Crystal  Symmetry  Functional  Result
Li2CaPuF8  I-4  DFT-r2SCAN  splitting between the top valence band and the next same-spin band 0.03 eV; energy offset to the valence-band maximum of the other spin channel 1.73 eV
C12H8MnN10  P-1, No. 2  r²SCAN+rVV10  splitting between the top valence band and the next same-spin band 0.34 eV
Ti2CrLi2S6  C2/m, No. 12  DFT-r2SCAN  splitting between the top valence band and the next same-spin band 0.83 eV
Al2FeCa2Si3O13  P2_1/m, No. 11  r²SCAN+U  splitting between the top valence band and the next same-spin band 0.17 eV
CoMgF5  C2/c, No. 15  r²SCAN+U  splitting between the top valence band and the next same-spin band 0.00 eV
CsUP2O8  C2/m, No. 12  r²SCAN+U  splitting between the top valence band and the next same-spin band 0.18 eV; energy offset to the valence-band maximum of the other spin channel 0.19 eV
Cr4Ba2GeSe10  P-1, No. 2  r²SCAN+rVV10  splitting between the top valence band and the next same-spin band 0.02 eV
VCd2Tl3F9  P-3m1, No. 164  r²SCAN+U  splitting between the top valence band and the next same-spin band 0.00 eV